Simulation summary

1. rhombohedral S$_5$SeTeZn$_7$ (R3m), $\mathrm{S_{i}}$[0], 42-atom cell, from the pure elements: hybrid DFT (HSE06) (remark: doubtful: it includes the strain energy of another functional's geometry) formation energy E$_f$ 1.51 eV
2. orthorhombic AuSb$_3$Sn$_4$ (Pmn2$_1$), $\mathrm{Au_{Sn}}$[0] (site 1 of 3), 32-atom cell, from the pure elements: PET-OMat-S (machine-learned potential) formation energy E$_f$ 0.22 eV
3. cubic HfSb (P2$_1$3), $\mathrm{Va_{Sb}}$[0], Sb-rich: DFT (r2SCAN) formation energy E$_f$ 2.79 eV
4. monoclinic ClCsHORb (Cm), $\mathrm{O_{i}}$[0], 30-atom cell, from the pure elements: hybrid DFT (HSE06) formation energy E$_f$ 0.66 eV
5. W3MoS6Se2 (P-6m2), neutral S interstitial, 36-atom cell, from the pure elements: PET-OMat-S (machine-learned potential) (remark: doubtful: it includes the strain energy of another functional's geometry) formation energy E$_f$ 1.81 eV
6. monoclinic FInO$_3$Te (P2$_1$/c), $\mathrm{Va_{F}}$[0], F-rich: r²SCAN+rVV10 formation energy E$_f$ 4.92 eV
7. tetragonal As$_4$CdIn$_2$Si (I$\bar{4}$2m), $\mathrm{Va_{As}}$[0], 32-atom cell, from the pure elements: DFT (PBEsol) formation energy E$_f$ 2.39 eV
8. monoclinic O$_8$Ti$_4$V (C2/m), $\mathrm{Va_{Ti}}$[0] (site 3 of 3), 26-atom cell, from the pure elements: DFT (PBEsol) (remark: doubtful) formation energy E$_f$ 3.39 eV
9. Sc4AsTe4 (C2/m), neutral Te vacancy (4-fold site), 27-atom cell, from the pure elements: r²SCAN+SOC (remark: doubtful: it includes the strain energy of another functional's geometry) formation energy E$_f$ 3.46 eV
10. rhombohedral MoS$_{10}$W$_4$ (R3m), $\mathrm{Va_{W}}$[0] (site 4 of 4), 45-atom cell, from the pure elements: r²SCAN+D3(BJ) formation energy E$_f$ 6.13 eV
11. monoclinic N$_6$NbTi$_4$Zr (P2/m), $\mathrm{Va_{Ti}}$[0] (site 1 of 2), 24-atom cell, from the pure elements: DFT (r2SCAN) (remark: doubtful) formation energy E$_f$ 2.50 eV
12. MnCu7 (Fm-3m), neutral Mn vacancy, Mn-rich: DFT (r2SCAN) formation energy E$_f$ 1.03 eV
13. Li4CdP2 (R-3m), neutral Li vacancy (6-fold site), 28-atom cell, from the pure elements: PBEsol+D3 formation energy E$_f$ 2.17 eV
14. cubic GaIrLiMg (F$\bar{4}$3m), $\mathrm{Va_{Li}}$[0], Li-rich: DFT (r2SCAN) formation energy E$_f$ 0.60 eV
15. AuCu3-type Ge$_3$U (Pm$\bar{3}$m), $\mathrm{Va_{U}}$[0], U-rich: DFT (r2SCAN) formation energy E$_f$ 2.57 eV
16. Pd3Bi (Pmma), neutral Pd vacancy (site 3 of 4), 32-atom cell, Bi-rich: r²SCAN+SOC (remark: doubtful: it includes the strain energy of another functional's geometry) formation energy E$_f$ 0.31 eV
17. monoclinic Al$_2$CuZr (C2/m), $\mathrm{Va_{Zr}}$[0] (20-fold site), 36-atom cell, from the pure elements: hybrid DFT (HSE06) (remark: doubtful: it includes the strain energy of another functional's geometry) formation energy E$_f$ 3.21 eV
18. AlSCl (P21/m), neutral Cl interstitial, 48-atom cell, from the pure elements: optB88-vdW (remark: doubtful: it includes the strain energy of another functional's geometry) formation energy E$_f$ 0.80 eV
19. hexagonal Ga$_3$Sb$_3$Sc$_{10}$ (P$\bar{6}$2m), $\mathrm{Sc_{Sb}}$[0], 32-atom cell, from the pure elements: DFT-LDA (remark: doubtful: it includes the strain energy of another functional's geometry) formation energy E$_f$ 3.71 eV
20. Ni13In9 (C2/m), neutral Ni vacancy, site 8j at 0.19 0.26 0.16, Ni-rich: DFT (r2SCAN) formation energy E$_f$ -0.09 eV
21. ZnInNO (Pmc21), neutral In vacancy, 32-atom cell, from the pure elements: rMS-RPBEl (remark: doubtful: it includes the strain energy of another functional's geometry) formation energy E$_f$ 4.77 eV
22. W3Ag (Pm-3m), neutral W vacancy, 32-atom cell, W-rich: DFT (r2SCAN) formation energy E$_f$ 2.30 eV
23. Cr2SiO4 (Fddd), neutral O vacancy, O-rich: r²SCAN+U formation energy E$_f$ 5.80 eV
24. cubic AgF$_6$Sb (Ia$\bar{3}$), $\mathrm{Va_{Ag}}$[0], Ag-rich: DFT (r2SCAN) formation energy E$_f$ 1.68 eV